Calculated properties

At the r2SCAN meta-GGA level, Ag2SiS3 (space group Cc, no. 9) shows a volume of the conventional unit cell of 506.9 Å³ and a number of formula units Z of 4.
According to r2SCAN meta-GGA, RbTl2NbSe4 (space group I-42m) has a volume of the conventional unit cell (Z = 2) of 527.3 Å³ and a volume per atom of 32.96 Å³.
According to DFT (PBEsol), AuPt2Zn intermetallic (space group I-4m2, no. 119) has a volume of the conventional unit cell (8 atoms) of 121.3 Å³.
According to r2SCAN meta-GGA, CaMgInZn4 (space group I-4m2) has a volume of the conventional unit cell (14 atoms) of 267.5 Å³ and a volume per atom of 19.11 Å³.
At the r²SCAN+rVV10 level, Mg2Cd2Te3Se (space group P-4m2) shows a volume of the conventional unit cell of 255.8 Å³, a number of atoms in the cell of 8 and a volume per atom of 31.98 Å³.
According to PET-OMat-S (machine-learned potential), Ni5AgSn2 intermetallic (space group Amm2, no. 38) has a volume of the conventional unit cell of 221.9 Å³, a number of atoms in the cell of 16 and a volume per atom of 13.87 Å³.
According to r2SCAN meta-GGA, Co2Be2Al intermetallic (space group P4/mmm, no. 123) has a volume of the conventional unit cell of 95.30 Å³ and a number of formula units Z of 2.
At the r2SCAN meta-GGA level, Mg2Pt9Ga intermetallic (space group P4/mmm, no. 123) shows a volume of the conventional unit cell (12 atoms) of 180.8 Å³.
According to r2SCAN meta-GGA, HoNiGe3 (space group Cmmm) has a volume of the conventional unit cell of 352.6 Å³ and a number of atoms in the cell of 20.
At the DFT (PBEsol) level, the potassium silver vanadium selenide K2AgVSe4 (space group Fddd, no. 70) shows a volume of the conventional unit cell (Z = 8) of 1761 Å³.
At the r²SCAN+rVV10 level, RbBi2 intermetallic (space group Fd-3m, no. 227) shows a volume of the conventional unit cell of 872.2 Å³ and a number of atoms in the cell of 24.
At the MACE-MPA-0 (machine-learned potential) level, the scandium platinum boride Sc2Pt6B (space group Fm-3m, no. 225) shows a volume of the conventional unit cell of 552.9 Å³ and a number of atoms in the cell of 36.
According to DFT (PBEsol), AlNbRu2 intermetallic (space group P4/mmm, no. 123) has a volume of the conventional unit cell (Z = 1) of 57.47 Å³ and a volume per atom of 14.37 Å³.
According to rev-vdW-DF2, Ba2B10O17 (space group P-1) has a volume of the conventional unit cell of 620.6 Å³ and a number of atoms in the cell of 58.
At the rev-vdW-DF2 level, Zr3S2TeSe3 (space group P1, no. 1) shows a volume of the conventional unit cell (9 atoms) of 227.9 Å³ and a volume per atom of 25.33 Å³.
According to DFT (PBE), GaBP2 (space group P3m1, no. 156) has a volume of the conventional unit cell (4 atoms) of 64.16 Å³ and a volume per atom of 16.04 Å³.
At the HSE06+D3(BJ) level, C6H4BCl3N2S (space group C2/m, no. 12) shows a volume of the conventional unit cell of 958.2 Å³ and a number of atoms in the cell of 68.
At the r2SCAN meta-GGA level, the sodium hafnium nitride NaHf4N5 (space group Immm, no. 71) shows a volume of the conventional unit cell (Z = 2) of 233.6 Å³.
According to DFT (PBE), Ta2VRu3 (space group P2/m) has a volume of the conventional unit cell (Z = 1) of 91.98 Å³ and a volume per atom of 15.33 Å³.
At the r2SCAN meta-GGA level, FeSeS (space group P2/m, no. 10) shows a volume of the conventional unit cell (6 atoms) of 90.18 Å³ and a volume per atom of 15.03 Å³.
According to DFT (PBEsol), lanthanum aluminate (space group P63/mmc, no. 194) has a volume of the conventional unit cell (10 atoms) of 133.6 Å³.
According to DFT (PBEsol), the ytterbium hafnium tungsten oxide YbHfWO6 (space group P4mm, no. 99) has a volume of the conventional unit cell (9 atoms) of 119.9 Å³ and a volume per atom of 13.32 Å³.
According to r2SCAN meta-GGA, MnPd2Zn (space group I4/mmm) has a volume of the conventional unit cell of 115.1 Å³ and a number of formula units Z of 2.
At the r2SCAN meta-GGA level, AlTi4Mo5 (space group P4/mmm) shows a volume of the conventional unit cell of 157.0 Å³ and a number of formula units Z of 1.
At the r2SCAN meta-GGA level, the strontium rhodium silicide SrRh4Si3 (space group P4/mmm, no. 123) shows a volume of the conventional unit cell of 132.9 Å³ and a number of formula units Z of 1.
At the r2SCAN meta-GGA level, HfZr2Al intermetallic (space group P4/mmm, no. 123) shows a volume of the conventional unit cell (4 atoms) of 82.80 Å³.
At the r2SCAN meta-GGA level, hafnium oxide (space group P21212, no. 18) shows a volume of the conventional unit cell of 130.3 Å³ and a number of atoms in the cell of 12.
At the HSE06 hybrid DFT level, Hf2Nb2In intermetallic (space group I4/mmm, no. 139) shows a volume of the conventional unit cell of 203.6 Å³ and a number of formula units Z of 2.
At the r2SCAN meta-GGA level, sodium tantalate (space group R3c, no. 161) shows a volume of the conventional unit cell (hexagonal axes, 30 atoms) of 354.9 Å³.
At the RPBE level, nickel monosilicide (space group Pmmn, no. 59) shows a volume of the conventional unit cell (Z = 2) of 47.74 Å³ and a volume per atom of 11.94 Å³.
At the HSE06 hybrid DFT level, FeIr3Rh intermetallic (space group Cm, no. 8) (remark: not the ground state) shows a volume of the conventional unit cell of 137.5 Å³ and a number of atoms in the cell of 10.
According to DFT (PBEsol), the hafnium tungsten titanium oxide Hf2WTiO8 (space group C222, no. 21) has a volume of the conventional unit cell of 309.2 Å³ and a number of formula units Z of 2.